α-tin monosulfide
functional: BEEF-vdW
longitudinal sound speed c<sub>l</sub>: 2.93 km s⁻¹
transverse sound velocity: 1.75 km s⁻¹
Debye temperature (Θ<sub>D</sub>): 188 K
observed: longitudinal speed of sound 3715 m/s, or 3.715 km/s (ultrasonic pulse echo), transverse speed of sound 1701 m/s, or 1.701 km/s (ultrasonic pulse echo), Debye temperature 270 K (orthorhombic, 80 K)

glassy Al<sub>14.9</sub>Si<sub>13.3</sub>B<sub>12.1</sub>O<sub>45.4</sub>N<sub>14.3</sub>
functional: r2SCAN+rVV10
remark: a learned potential made the glass
speed of sound (longitudinal): 7.30 km s⁻¹
transverse sound velocity: 4.18 km s⁻¹

AlSb (aluminum antimonide)
functional: DFT (PBEsol)
longitudinal sound speed c<sub>l</sub>: 4.68 km s⁻¹
transverse sound velocity: 2.62 km s⁻¹
Debye temperature (Θ<sub>D</sub>): 280 K
observed: longitudinal speed of sound 4.91 km/s, transverse speed of sound 2.84 km/s, Debye temperature 292 K